At the r2SCAN level, antiperovskite Nd₃AlC shows a unit cell volume (Z = 1) of 132.8 Å³.